CsPt2Ge2 (space group Imma, orthorhombic)
functional: r2SCAN
conventional cell volume (40 atoms): 1046 Å³

Ho2Se3 (space group Fddd)
functional: r2SCAN+rVV10
conventional cell volume (80 atoms): 2226 Å³

Ti3CN2 (space group Immm)
functional: PET-OMat-S (machine-learned potential)
conventional cell volume (Z = 2): 117.7 Å³

gallium orthoniobate (space group I-4, tetragonal)
functional: PET-OMAD-S (machine-learned potential)
unit cell volume: 300.2 Å³
number of atoms in the cell: 12

HgZnTe2 (space group R3m, rhombohedral)
functional: r2SCAN
cell volume (hexagonal axes): 381.1 Å³
number of formula units Z: 3
volume per atom: 31.75 Å³

distorted 1T-niobium(IV) telluride
functional: vdW-DF3-opt2
conventional cell volume: 468.5 Å³
number of atoms in the cell: 18

Ni2Pt (space group P1, triclinic)
functional: r2SCAN
cell volume (12 atoms): 148.8 Å³

AlC3N5 (space group P212121, orthorhombic)
functional: r2SCAN+rVV10
unit cell volume: 342.4 Å³
number of formula units Z: 4

Pb5Te (space group Imm2)
functional: r2SCAN
volume of the conventional unit cell: 389.0 Å³
number of formula units Z: 2
volume per atom: 32.42 Å³

Bi2ZnO6 (space group P42/mnm, tetragonal)
functional: r2SCAN+rVV10
unit cell volume (Z = 2): 228.1 Å³

magnesium selenite (space group Pnma, orthorhombic)
functional: r2SCAN
unit cell volume (Z = 4): 227.6 Å³

Cd2InPN4 (space group Pmn21, orthorhombic)
functional: PBEsol
volume of the conventional unit cell (Z = 2): 212.1 Å³

Mg5S4Se (space group R3m, rhombohedral)
functional: PBEsol
cell volume V (hexagonal axes, 30 atoms): 696.4 Å³
volume per atom: 23.21 Å³

Ti3CrAl2 (space group Cmmm, orthorhombic)
functional: r2SCAN
cell volume V (Z = 4): 365.0 Å³

Ga3AlAs3Sb (space group P3m1, trigonal)
functional: PET-OMat-S (machine-learned potential)
unit cell volume (8 atoms): 203.4 Å³
volume per atom: 25.43 Å³

SrAl2P2 (space group P63/mmc, hexagonal)
functional: r2SCAN+D3(BJ)
cell volume V: 224.3 Å³
number of atoms in the cell: 10

TiMoGe (space group P3m1, trigonal)
functional: PBEsol
unit cell volume: 48.38 Å³
number of atoms in the cell: 3

ScZrRuRh (space group F-43m, cubic)
functional: AM05
unit cell volume (Z = 4): 264.1 Å³
volume per atom: 16.51 Å³

Bi2Se2Te (space group C2/m)
functional: HSE06+D3(BJ)
volume of the unit cell (10 atoms): 289.3 Å³

Sc4Al3Ge (space group Pmm2, orthorhombic)
functional: r2SCAN
unit cell volume (Z = 1): 164.1 Å³

Pd2Pt4Ge3 (space group Amm2)
functional: PET-OMat-S (machine-learned potential)
conventional cell volume: 283.8 Å³
number of atoms in the cell: 18

La3Y2Sb3As (space group P63/mcm)
functional: r2SCAN
volume of the unit cell (18 atoms): 533.3 Å³

cubic strontium hafnium oxide
functional: SevenNet-0 (machine-learned potential)
unit-cell volume (5 atoms): 71.02 Å³

MgHg3ZnTe5 (space group Imm2, orthorhombic)
functional: PET-OMAD-S (machine-learned potential)
volume of the conventional unit cell: 659.1 Å³
number of formula units Z: 2

potassium gallium disulfide (space group C2/c, monoclinic)
functional: r2SCAN
cell volume V (16 atoms): 433.9 Å³
volume per atom: 27.12 Å³

BaMn4O7 (space group P63/m, hexagonal)
functional: PBEsol
remark: not the ground state
volume of the unit cell (Z = 2): 306.2 Å³
volume per atom: 12.76 Å³

zircon scandium orthovanadate
functional: PBEsol
unit cell volume: 278.7 Å³
number of atoms in the cell: 24
volume per atom: 11.61 Å³

BeSnP2 (space group I-42d, tetragonal)
functional: PET-OMAD-S (machine-learned potential)
unit cell volume: 312.3 Å³
number of formula units Z: 4

Ta4CS5 (space group C2/m)
functional: r2SCAN
unit cell volume (Z = 2): 345.8 Å³

SbPbAsO6 (space group P312, trigonal)
functional: PBE
volume of the unit cell (9 atoms): 127.9 Å³

FeSi-type RuSi (space group P213)
functional: r2SCAN
conventional cell volume (Z = 4): 104.4 Å³

TiPd3 (space group I4/mmm, tetragonal)
functional: MACE-MPA-0 (machine-learned potential)
cell volume: 121.5 Å³
number of atoms in the cell: 8